Calculated properties

Fe3V3O8 (R-3m) by r2SCAN meta-GGA -> cell volume V (hexagonal axes) 441.4 Å³, number of atoms in the cell 42
CsCl-type RhGa by optB88-vdW -> volume of the conventional unit cell 28.40 Å³, number of formula units Z 1
Hf₂Ge₂SeS (No. 99) by DFT-LDA -> volume of the conventional unit cell 103.2 Å³, number of formula units Z 1, volume per atom 17.21 Å³
TiAsTe (No. 71) by r2SCAN meta-GGA -> unit cell volume 243.5 Å³, number of formula units Z 4
W₂MoS₄Se₂ (No. 156) by GFN1-xTB (tight binding) -> volume of the conventional unit cell (9 atoms) 159.6 Å³
In₂B₂O₄SeS (No. 8) by DFT (PBEsol) -> conventional cell volume (Z = 2) 348.7 Å³
A15 Nb₃Ir by BEEF-vdW -> unit cell volume 138.2 Å³, number of formula units Z 2, volume per atom 17.28 Å³
Rh₃Zn (No. 12) by r2SCAN meta-GGA -> volume of the unit cell 109.0 Å³, number of atoms in the cell 8, volume per atom 13.63 Å³
ZrTe3 (P21/m) by rVV10 -> volume of the conventional unit cell 244.7 Å³, number of atoms in the cell 8
bismuthinite (Bi₂S₃) by rVV10 -> unit cell volume 520.3 Å³, number of atoms in the cell 20
OsSbAs (No. 31) by r2SCAN+rVV10 -> unit-cell volume 114.8 Å³, number of formula units Z 2
Nb₅Ga₃ (No. 140) by OFR2 -> unit cell volume 531.2 Å³, number of atoms in the cell 32, volume per atom 16.60 Å³
GeAsSe (No. 12) by rVV10 -> unit cell volume (Z = 4) 311.0 Å³
BaSrZrS₄ (No. 107) by HSE06 hybrid DFT -> volume of the unit cell (Z = 2) 377.2 Å³
Y4As3 (R-3m) by r2SCAN+rVV10 -> unit cell volume (hexagonal axes) 557.1 Å³, number of formula units Z 3, volume per atom 26.53 Å³
lonsdaleite (C) by WC -> cell volume (4 atoms) 23.08 Å³